Calculated properties

Crystal	Symmetry	Theory	Result
ZrTi3Ge2	I4mm, tetragonal	PET-OMAD-S (machine-learned potential)	volume of the unit cell 201.0 Å³; number of atoms in the cell 12
BeZnS2	Pmc21, orthorhombic	SG4	volume of the unit cell (Z = 2) 131.8 Å³; volume per atom 16.48 Å³
Cd4Al6O13	I-43m, cubic	DFT (r2SCAN)	volume of the unit cell (Z = 2) 650.9 Å³
hexagonal close-packed argon	-	rVV10	volume of the unit cell (2 atoms) 67.31 Å³
Sr2VO3N	P21/c, monoclinic	DFT (r2SCAN)	volume of the unit cell 426.2 Å³; number of formula units Z 4
ScTaB2	Pmn21	DFT (PBEsol)	volume of the unit cell 94.84 Å³; number of atoms in the cell 8
SrTcO3	Pnma	DFT (r2SCAN)	volume of the unit cell (Z = 4) 247.4 Å³
SrGdH4	P4/mmm	DFT (r2SCAN)	volume of the unit cell (6 atoms) 85.02 Å³
Cd2Ni3Si	R-3m, rhombohedral	DFT (LDA)	volume of the unit cell (hexagonal axes, 18 atoms) 234.5 Å³
Rb3K2AgI6	C2/m, monoclinic	r2SCAN+rVV10	volume of the unit cell (24 atoms) 1018 Å³
GaAl3AsBi3	P3m1	MACE-MPA-0 (machine-learned potential)	volume of the unit cell (8 atoms) 249.0 Å³
Mg3Sn3S2Te4	P4mm, tetragonal	DFT (PBEsol)	volume of the unit cell 316.3 Å³; number of formula units Z 1; volume per atom 26.36 Å³
Nb2O5	Pmmn	MACE-MPA-0 (machine-learned potential)	volume of the unit cell (14 atoms) 206.1 Å³; volume per atom 14.72 Å³
EuOBr	P4/nmm	r2SCAN+rVV10	volume of the unit cell 122.7 Å³; number of formula units Z 2
lead(IV) sulfide (PbS2)	I4/mcm, tetragonal	LC-ωPBE	volume of the unit cell 276.6 Å³; number of formula units Z 4
Cu3Mg2O6	P1, triclinic	DFT (r2SCAN)	volume of the unit cell (11 atoms) 118.2 Å³
calcite calcium carbonate	R-3c, rhombohedral	DFT (r2SCAN)	volume of the unit cell (hexagonal axes) 367.8 Å³; number of formula units Z 6; volume per atom 12.26 Å³
KAg2F7	C2, monoclinic	DFT (PBEsol)	volume of the unit cell (Z = 2) 328.8 Å³; volume per atom 16.44 Å³
Cr2CP2	R-3m, rhombohedral	vdW-DF-cx	volume of the unit cell (hexagonal axes) 163.7 Å³; number of atoms in the cell 15
PrCoCd4	Pmma, orthorhombic	DFT (PBE)	volume of the unit cell 266.4 Å³; number of formula units Z 2; volume per atom 22.20 Å³
AuPAsCl	R3m, rhombohedral	DFT (PBE)	volume of the unit cell (hexagonal axes) 311.5 Å³; number of formula units Z 3; volume per atom 25.96 Å³
YPt5Al2	Fmmm	DFT (PBEsol)	volume of the unit cell 496.6 Å³; number of atoms in the cell 32; volume per atom 15.52 Å³
Na2Rb2SSe	P4mm, tetragonal	hybrid DFT (HSE06)	volume of the unit cell 200.3 Å³; number of atoms in the cell 6
HfPd6Sn	P4/mmm, tetragonal	DFT (r2SCAN)	volume of the unit cell (Z = 1) 127.4 Å³